Simulation summary

[DFT-LDA] AlBN₂ (space group R3m), +3% biaxial (0001) strain at constant perpendicular cell length: electron effective mass = 0.40 m_0
[DFT (PBEsol)] epsilon-indium(III) sulfide: electron effective mass = 0.07 m_0
[r2SCAN meta-GGA] BeZnS₂ (space group P-4m2), [100] axis strained uniaxially by +1%: electron effective mass = 0.41 m_0
[DFT-LDA] MgZn₂O₃ (space group I4/mmm), [001] axis strained uniaxially by -0.75%: electron effective mass = 0.25 m_0
[RPBE] indium phosphide (InP), -0.75% equibiaxial strain in (001): electron effective mass = 0.04 m_0 [experiment: unstrained InP (cubic, F-43m): electron mass 0.08 m_e]
[r2SCAN meta-GGA] ordered NaTa₀.₅Nb₀.₅O₃ (space group Fm-3m) (remark: doubtful): electron effective mass = 0.43 m_0
[GLLB-SC] Cs₂KInI₆ (space group Fm-3m), +2.4% equibiaxial strain in (001): electron effective mass = 0.43 m_0
[DFT-LDA] barium oxide (BaO) (space group Fm-3m), using the SrO cell parameters: electron effective mass = 0.45 m_0 [experiment: unstrained BaO (phase not stated): electron mass 0.86 m_e (500 to 700 K, polaron, Hall mobility)]
[MS2] Nowotny–Juza LiMgAs: electron effective mass = 0.30 m_0
[WC] Ruddlesden-Popper Sr2TiO4 (space group I4/mmm) (remark: doubtful): electron effective mass = 0.58 m_0
[PBE+D3(BJ)] Ta₂W₂O₁₁ (space group R-3m): electron effective mass = 0.70 m_0
[DFT (PBEsol)] antifluorite lithium selenide (space group Fm-3m), at 6 gigapascals: electron effective mass = 0.34 m_0
[DFT (PBE)] CSn₃O₈ (space group R3m): electron effective mass = 0.34 m_0
[DFT-LDA] AlB₂N₂P (space group I-4m2), -3.6% uniaxial deformation along [100], cell otherwise fixed: electron effective mass = 0.31 m_0
[DFT (PBEsol)] half-Heusler HfPtGe (space group F-43m), +2.4% uniaxial deformation along [001], cell otherwise fixed (remark: doubtful): electron effective mass = 0.26 m_0
[DFT (PBEsol)] ScAlP₂ (space group P3m1): electron effective mass = 0.74 m_0
[DFT (PBEsol)] cubic boron arsenide (space group F-43m), at 12 gigapascals: electron effective mass = 0.28 m_0
[PBE+D3] aluminum arsenide (AlAs) (remark: doubtful): electron effective mass = 0.32 m_0 [experiment: electron mass 0.35 m_e (zincblende, 300 K)]
[BLYP] Sr₂ZrSnO₆ (space group I4/m): electron effective mass = 0.46 m_0
[PW91] O3-NaScO2 (space group R-3m), +1% biaxial strain in the (0001) plane: electron effective mass = 1.25 m_0
[PBE+D4] magnesite (magnesium carbonate), -0.5% equibiaxial strain in (0001): electron effective mass = 1.15 m_0
[DFT (PBE)] antifluorite lithium telluride, [111] axis strained uniaxially by +1.2%: electron effective mass = 0.36 m_0
[revPBE+D3(BJ)] zincblende zinc sulphide, -0.8% equibiaxial strain in (001): electron effective mass = 0.18 m_0 [experiment: unstrained ZnS (zincblende, F-43m): electron mass 0.34 m_e (average mass at zone centre)]
[DFT-LDA] Li₂SrTaNbO₇ (space group P4/mmm), (2,2) superlattice: electron effective mass = 0.39 m_0